Calculations on a-Zr57Ir26Ta17 with r2SCAN meta-GGA (remark: a learned potential made the glass) yield a KG electrical resistivity at 300 K of 162 micro-ohm cm. With r2SCAN meta-GGA, we obtain for the (100) face of cubic Na3PSe4 (space group No. 217) (terminated by 2 Se, with Na3P beneath) a displacement of surface selenium atoms away from the middle of the slab of 0.10 Å. With HSE06 hybrid DFT, we obtain for the (011) face of AlCuSTe (space group No. 24) (Cu-terminated, with Te beneath, from the bulk band edges) a surface EA of 3.76 eV. With r2SCAN meta-GGA, we obtain for AsGa4P3 (space group No. 215) a r2SCAN-BTE phonon thermal conductivity at 300 K, maximised over all directions of 50.25 W m⁻¹ K⁻¹. With r2SCAN+rVV10, we obtain for Sb5Se8 (space group F-43m) a reflectivity at 450 nm of 38 %, a reflectivity at 550 nm of 38 %, a reflectivity at 633 nm of 36 % and a reflectivity at 650 nm of 37 %. With r2SCAN meta-GGA, we obtain for IrNb6Ru (space group No. 200) a perceptual lightness L* of 85, a CIELAB a* (+ red, − green) of -3, a color parameter b* of 2 and a metric chroma C*_ab of 3. Calculations on a tellurium-on-zinc antisite defect (Te_Zn) in TeZn (space group No. 186) (Wyckoff site 2b, x = 1/3, y = 2/3, z = 0.75) with r2SCAN+rVV10 with HSE06 band edges (remark: further charges may be stable) yield a luminescence band width at 300 K for capture of a hole by the defect with charge -2 of 0.32 eV. With r2SCAN meta-GGA, we obtain for YPd2Cu3 (space group P6/mmm) a density of states at the Fermi level of 0.31 per eV per atom. Calculations on the (10-14) face of Ba2ClN (space group No. 166) (Ba-terminated, with NCl beneath, from the bulk band edges) with HSE06 hybrid DFT yield a surface ionization potential of 2.77 eV. With HSE06 hybrid DFT, we obtain for the (010) face of InO14P4Sb (space group No. 33) (O-terminated, with O and PO beneath, from the bulk band edges) a surface ionization potential of 11.17 eV. With r2SCAN meta-GGA, we obtain for Ca2Pd4CuSb3 (space group P-4m2) a perceptual lightness L* of 76, a CIELAB a* (+ red, − green) of 1, a color parameter b* of 6 and a metric chroma C*_ab of 6. With r2SCAN+U shifted to the HSE06 gap, we obtain for FO4PW (space group No. 15) an index of refraction at 589 nm along a principal axis tilted 50° from a of 1.80, a n_b(589 nm) of 1.94 and a n(589 nm) at 23° from c of 1.95. Calculations on Cs2H6LiMn (space group No. 164) with r2SCAN+rVV10 yield a total magnetic moment per atom of 0.20 μB per atom. Calculations on AgAlH6Rb2 (space group No. 139) with r2SCAN meta-GGA yield an average volume per atom of 14.2 Å³/atom. With GW (G₀W₀@r2SCAN), we obtain for AlAs2Ga2P (space group No. 156) (-0.75% biaxial strain parallel to (0001)) a calculated lowest direct band-gap energy E_dir of 2.283 eV. Calculations on CeEu2Si4 (space group No. 71) with r2SCAN meta-GGA yield a ρ × λ (worst axis) of 47.9 ×10⁻¹⁶ Ω m². With r2SCAN meta-GGA, we obtain for GeRh2Si (space group No. 31) a real part of the dielectric constant at a wavelength of 633 nm of 19 and an imaginary part of the dielectric constant at a wavelength of 633 nm of 15. Calculations on Mn2Ni3Pt3 (space group No. 47) with r2SCAN meta-GGA yield a J_s of 1.19 T and a spin polarization P at the Fermi energy of -10 %. With r2SCAN+rVV10, we obtain for a film of BaBiO3(10-1) on cubic CdSe(110) a work per unit area to separate the interface into two free surfaces of 0.80 J/m², a d_min (film–substrate) of 1.80 Å and a potential step due to the interface dipole of -0.34 eV. Calculations on InNbO4 (space group No. 13) (+4.5% shear deformation between [100] and [010]) with HSE06+BSE yield a lowest direct exciton binding energy of 0.570 eV, a lowest bright exciton energy of 4.569 eV and a refractive index at λ = 589 nm from the Bethe–Salpeter equation of 2.297. With r2SCAN with HSE06 band edges, we obtain for a missing nitrogen atom (v_N) in Mg2N3Nb (space group No. 15) (on the 8f position with (x, y, z) = (0.16, 0.43, 0.07)) (remark: further charges may be stable) a free-to-bound emission linewidth at 300 K (electron capture in charge state +2) of 0.47 eV. With r2SCAN meta-GGA, we obtain for AuCa4Cu3 (space group No. 25) a bulk modulus K of 43 GPa. With r2SCAN+U, we obtain for the (001) face of Ca2MnO8Ta2 (space group No. 15) (terminated by a half layer of O, with 2 O, O, Ca2MnTa2, O, 2 O, 2 O and 2 O beneath, from the bulk band edges) a surface EA of 2.44 eV. With LAK, we obtain for LaPtSn (space group P31m) an average DOS within approximately ±0.4 eV of the Fermi level of 0.337 states/eV per atom. Calculations on NbV4W5 (space group No. 123) with r2SCAN meta-GGA yield a ρ × λ (worst axis) of 10.2 ×10⁻¹⁶ Ω m². Calculations on Pd16SbP5 (space group P-1) with r2SCAN meta-GGA yield a nearest-neighbour Pd–P distance of 2.28 Å and a nearest-neighbour Pd–Sb distance of 2.65 Å. With r2SCAN meta-GGA, we obtain for Ca4MgZn2 (space group R-3m) an unscreened Drude plasma energy of 2.94 eV, a minimum unscreened plasma energy over polarizations of 2.80 eV, a position of the lowest plasmon resonance of 10.32 eV, a Q_LSP (−ε′/ε″) at 633 nm of 0.94, a solar energy absorption of an opaque layer of 33 % and a visible transmittance T_vis at a film thickness of 10 nm of 49 %. With HSE06 with spin–orbit coupling, we obtain for electrons in Cs2LiY(BH4)6 (space group Fm-3) a thermoelectric power (TEP) at 600 K with doping of 1e+18 per cubic centimetre of -749 uV/K, a thermoelectric power (TEP) at 600 K with doping of 1e+19 per cubic centimetre of -550 uV/K, a thermoelectric power (TEP) at 600 K with doping of 1e+20 per cubic centimetre of -353 uV/K and a thermoelectric power (TEP) at 600 K with doping of 1e+21 per cubic centimetre of -159 uV/K. Calculations on Br8H2OsTl (space group No. 12) with r2SCAN+rVV10 yield a total magnetic moment per atom of 0.00 μB per atom. With r2SCAN+U, we obtain for MnO7SbY2 (space group No. 74) a conduction-band effective mass of 1.20 m_e. Calculations on Ta5NbC3 (space group P31m) with PBEsol+DMFT yield a long-time d-shell moment in the paramagnet (maximum over sites) of 0.023 Bohr magnetons, a maximum instantaneous local moment of a d shell of 1.679 Bohr magnetons and a quasiparticle mass enhancement 1/Z of 1.016. Calculations on CdNa2Se4Sn (space group No. 82) with DFT (PBEsol) yield a bulk modulus K of 23 GPa.